## Ba4Sn3VO12 (space group I4/mmm, #139)
r2SCAN+U results
electron density of states mass: 10 m_e
effective density of conduction states at 300 K: 8.4e+20 per cm³
distance to the next conduction band of its spin: 0.00 eV
distance to the conduction bottom of the other spin: 0.56 eV
hole mass: 4.4 m_e
hole density of states mass: 2.4 m_e

## TlIr(PO4)2 (space group C2/m, #12)
r²SCAN results
electron density of states mass: 5.5 m_e
effective density of conduction states at 300 K: 3.2e+20 per cm³
distance to the next conduction band of its spin: 0.21 eV
hole mass: 3.3 m_e
hole density of states mass: 6.2 m_e
effective density of valence states at 300 K: 3.9e+20 per cm³

## potassium hexabromoselenate(IV) (space group Fm-3m, #225)
r2SCAN+rVV10 results
electron density of states mass: 0.86 m_e
effective density of conduction states at 300 K: 2e+19 per cm³
distance to the next conduction band: 1.36 eV
hole mass: 1.4 m_e
hole density of states mass: 6.0 m_e
effective density of valence states at 300 K: 3.7e+20 per cm³

## C19H9F6O3P (space group R-3c, #167)
r2SCAN+rVV10 results
electron density of states mass: 4.4 m_e
effective density of conduction states at 300 K: 2.3e+20 per cm³
distance to the next conduction band: 0.05 eV
hole mass: 3.1 m_e
hole density of states mass: 6.0 m_e
effective density of valence states at 300 K: 3.6e+20 per cm³

## BiNi2SnO6 (space group R3)
r2SCAN+U results
electron density of states mass: 0.61 m_e
effective density of conduction states at 300 K: 1.2e+19 per cm³
distance to the next conduction band of its spin: 2.95 eV
hole mass: 11 m_e
hole density of states mass: 21 m_e
effective density of valence states at 300 K: 2.5e+21 per cm³

## Mg2ICl3 (space group P-3m1, #164)
r2SCAN+rVV10 results
electron density of states mass: 0.36 m_e
effective density of conduction states at 300 K: 5.5e+18 per cm³
distance to the next conduction band: 0.59 eV
hole mass: 2.3 m_e
hole density of states mass: 6.6 m_e
effective density of valence states at 300 K: 4.2e+20 per cm³

## SrCoRuO5 (space group C2/c)
r2SCAN+U results
electron density of states mass: 0.99 m_e
effective density of conduction states at 300 K: 2.5e+19 per cm³
distance to the next conduction band of its spin: 0.11 eV
distance to the conduction bottom of the other spin: 0.38 eV
hole mass: 2.1 m_e
hole density of states mass: 4.9 m_e

## Cs2CaMnI6 (space group P-3m1, #164)
r2SCAN+U+rVV10 results
electron density of states mass: 1.9 m_e
effective density of conduction states at 300 K: 6.5e+19 per cm³
distance to the next conduction band of its spin: 0.26 eV
hole mass: 1.3 m_e
hole density of states mass: 3.1 m_e
effective density of valence states at 300 K: 1.4e+20 per cm³

## Na2Cd3Si3O10 (space group C2/c)
r²SCAN results
electron density of states mass: 0.42 m_e
effective density of conduction states at 300 K: 6.8e+18 per cm³
distance to the next conduction band: 1.41 eV
hole mass: 4.0 m_e
hole density of states mass: 5.9 m_e
effective density of valence states at 300 K: 3.6e+20 per cm³

## Zr2RuPtSb2 (space group I-42d, #122)
r²SCAN results
electron density of states mass: 1.9 m_e
effective density of conduction states at 300 K: 6.6e+19 per cm³
distance to the next conduction band: 0.00 eV
hole mass: 1.0 m_e
hole density of states mass: 3.7 m_e
effective density of valence states at 300 K: 1.8e+20 per cm³

## Cs2GeP2 (space group Ibam, #72)
r2SCAN+rVV10 results
electron density of states mass: 2.7 m_e
effective density of conduction states at 300 K: 1.1e+20 per cm³
distance to the next conduction band: 0.00 eV
hole mass: 1.0 m_e
hole density of states mass: 1.1 m_e
effective density of valence states at 300 K: 2.8e+19 per cm³

## ZnBeTe2 (space group Pmn21, #31)
r2SCAN+rVV10 results
electron density of states mass: 0.68 m_e
effective density of conduction states at 300 K: 1.4e+19 per cm³
distance to the next conduction band: 0.36 eV
hole mass: 0.42 m_e
hole density of states mass: 0.85 m_e
effective density of valence states at 300 K: 2e+19 per cm³

## rubidium hexafluoroiridate(V) (space group R-3m, #166)
r²SCAN results
electron density of states mass: 41 m_e
effective density of conduction states at 300 K: 6.5e+21 per cm³
distance to the next conduction band of its spin: 0.00 eV
hole density of states mass: 41 m_e
effective density of valence states at 300 K: 6.5e+21 per cm³
distance to the next valence band of its spin: 0.52 eV

## SrAl4Sb2O12 (space group I4/m, #87)
r²SCAN results
electron density of states mass: 0.44 m_e
effective density of conduction states at 300 K: 7.4e+18 per cm³
distance to the next conduction band: 1.16 eV
hole mass: 2.0 m_e
hole density of states mass: 1.9 m_e
effective density of valence states at 300 K: 6.4e+19 per cm³

## NaYSiS4 (space group P21, #4)
r²SCAN results
electron density of states mass: 2.2 m_e
effective density of conduction states at 300 K: 8e+19 per cm³
distance to the next conduction band: 0.33 eV
hole mass: 1.9 m_e
hole density of states mass: 3.4 m_e
effective density of valence states at 300 K: 1.6e+20 per cm³

## Rb2YAcO4 (space group P2/m, #10)
r²SCAN results
electron density of states mass: 0.72 m_e
effective density of conduction states at 300 K: 1.5e+19 per cm³
distance to the next conduction band: 0.33 eV
hole mass: 1.2 m_e
hole density of states mass: 1.3 m_e
effective density of valence states at 300 K: 3.8e+19 per cm³

## Li3PtSc3O8 (space group R-3m)
r²SCAN results
electron density of states mass: 1.9 m_e
effective density of conduction states at 300 K: 6.4e+19 per cm³
distance to the next conduction band: 0.96 eV
hole mass: 3.5 m_e
hole density of states mass: 11 m_e
effective density of valence states at 300 K: 9e+20 per cm³

## Rb5VO4F2 (space group Amm2, #38)
r²SCAN results
electron density of states mass: 0.71 m_e
effective density of conduction states at 300 K: 1.5e+19 per cm³
distance to the next conduction band: 0.26 eV
hole mass: 5.8 m_e
hole density of states mass: 16 m_e
effective density of valence states at 300 K: 1.5e+21 per cm³

## RbK2MoO4 (space group Fmm2)
r2SCAN+U results
electron density of states mass: 3.9 m_e
effective density of conduction states at 300 K: 1.9e+20 per cm³
distance to the next conduction band of its spin: 0.08 eV
hole mass: 13 m_e
hole density of states mass: 14 m_e
effective density of valence states at 300 K: 1.3e+21 per cm³

## Sr2CoNbO6 (space group Fm-3m)
r2SCAN+U results
electron density of states mass: 4.9 m_e
effective density of conduction states at 300 K: 2.7e+20 per cm³
distance to the next conduction band: 0.00 eV
hole mass: 4.0 m_e
hole density of states mass: 17 m_e
effective density of valence states at 300 K: 1.7e+21 per cm³

## Tl2BiScTe4 (space group P2/m, #10)
r2SCAN+rVV10 results
electron density of states mass: 0.35 m_e
effective density of conduction states at 300 K: 5.2e+18 per cm³
distance to the next conduction band: 0.15 eV
hole mass: 0.29 m_e
hole density of states mass: 0.29 m_e
effective density of valence states at 300 K: 4e+18 per cm³

## CoSc6Br10 (space group P-1, #2)
r2SCAN+rVV10 results
electron density of states mass: 13 m_e
effective density of conduction states at 300 K: 1.2e+21 per cm³
distance to the next conduction band of its spin: 0.64 eV
hole mass: 8.1 m_e
hole density of states mass: 5.8 m_e
effective density of valence states at 300 K: 3.5e+20 per cm³

## C16H18O8Zn (space group C2)
r2SCAN+rVV10 results
electron density of states mass: 6.5 m_e
effective density of conduction states at 300 K: 4.2e+20 per cm³
distance to the next conduction band: 0.08 eV
hole mass: 6.5 m_e
hole density of states mass: 9.3 m_e
effective density of valence states at 300 K: 7.2e+20 per cm³

## Lu6IrO12 (space group R-3, #148)
r²SCAN results
electron density of states mass: 10 m_e
effective density of conduction states at 300 K: 8.5e+20 per cm³
distance to the next conduction band of its spin: 0.00 eV
hole mass: 6.2 m_e
hole density of states mass: 6.0 m_e
effective density of valence states at 300 K: 3.7e+20 per cm³